{"formula": "glassy Fe70Si20P5Zr5", "xc": "DFT-r2SCAN", "remark": "a learned potential made the glass", "density ρ [g/cm³]": 6.82}
{"formula": "MnNbSe4", "sg": "P2/m", "xc": "r²SCAN+rVV10", "EFG tensor eigenvalue V_zz for Mn [×10²¹ V/m²]": 2.08, "electric field gradient asymmetry η at the manganese nucleus": 0.25, "Mn quadrupolar coupling constant C_Q (absolute value) [MHz]": 16.6, "highest NQR transition frequency for Mn [MHz]": 4.92, "EFG tensor eigenvalue V_zz for Nb [×10²¹ V/m²]": 5.53, "electric field gradient asymmetry η at the niobium nucleus": 0.40}
{"formula": "AlTaO4", "sg": "I41/a", "xc": "DFT-HSE06", "bulk modulus calculated with the HSE06 hybrid functional [GPa]": 264, "modulus of rigidity from HSE06 [GPa]": 86, "Young's modulus calculated with HSE06 [GPa]": 233}
{"formula": "bilayer of ZrSeS", "xc": "r²SCAN+rVV10", "remark": "this method failed a lab check: work of separation", "reversible work of separation per unit interface area [J/m^2]": 0.278}
{"formula": "KUTiTe5", "sg": "Pmma", "xc": "r²SCAN+rVV10", "formation energy per atom [eV/atom]": -0.96}
{"formula": "Cs2GdScSe4", "sg": "P-3m1", "xc": "r²SCAN+rVV10", "conduction-band effective mass parallel to the ab plane [m₀]": 0.64, "m_e*[001] [m₀]": 0.89}
{"formula": "ordered CdTe0.75Se0.25", "sg": "Pmm2", "case": "antisite Se on the Cd sublattice, Wyckoff 1a (0, 0, 0), at the chemical potential limit that most favors the defect", "xc": "r²SCAN+rVV10 with HSE06 band edges", "remark": "further charges may be stable", "formation energy in the +2 charge state with the Fermi level at the valence band maximum [eV]": 1.44, "formation energy in the +1 charge state with the Fermi level at the valence band maximum [eV]": 1.44, "formation energy in the 0 charge state with the Fermi level at the valence band maximum [eV]": 1.70, "formation energy in the -1 charge state with the Fermi level at the valence band maximum [eV]": 3.02, "formation energy in the -2 charge state with the Fermi level at the valence band maximum [eV]": 4.18}
{"formula": "CuFeO3", "sg": "R-3", "xc": "DFT-r2SCAN", "net spin moment [μ_B/atom]": 0.60}
{"formula": "V4MnRu3", "sg": "P4/mmm", "xc": "r²SCAN + spin-orbit coupling", "spin-only saturation magnetization μ₀M_s [T]": 0.21}
{"formula": "YMgRh3Zn", "sg": "R3m", "xc": "DFT-r2SCAN", "K_0 [GPa]": 142}
{"formula": "Tl4PbCdO8", "sg": "R3m", "xc": "DFT-r2SCAN", "wavelength of the reflectance dip [nm]": 650, "reflectance at the dip [%]": 6}
{"formula": "scheelite-type ErVO4", "xc": "DFT-r2SCAN", "r2SCAN-BTE phonon thermal conductivity at room temperature, maximised over all directions [W/mK]": 7.00}
{"formula": "MoNi7", "sg": "Fm-3m", "xc": "MACE-MPA-0 (machine-learned potential)", "remark": "without LO-TO splitting", "maximum zone-center phonon frequency (no LO-TO splitting) [cm-1]": 259}
{"formula": "Na2Zn3F8", "sg": "C2/m", "xc": "DFT-r2SCAN", "stiffness coefficient c11 [GPa]": 78.8, "stiffness coefficient c12 [GPa]": 32.3, "stiffness coefficient c13 [GPa]": 39.8, "stiffness coefficient c22 [GPa]": 101, "stiffness coefficient c23 [GPa]": 48.6, "stiffness coefficient c33 [GPa]": 89.8}
{"formula": "FeNi4", "sg": "Immm", "case": "(100) biaxial strain, ε = +1.5%", "xc": "PET-OMat-S (machine-learned potential)", "lowest ω_opt(Γ) (< 0 if imaginary) [cm-1]": 113.3}
{"formula": "Ba4AsSe3", "sg": "I4/mmm", "xc": "r²SCAN+rVV10", "occupation n_4p per Se atom": 5.5, "occupied Se 4p band center relative to the Fermi level [eV]": -1.32}